With PBE, we obtain for rock-salt ScN a unit cell volume (Z = 4) of 91.75 Å³. With r2SCAN, we obtain for Zr2RuPdBi2 (I-42d, tetragonal) a volume of the unit cell (Z = 4) of 535.0 Å³.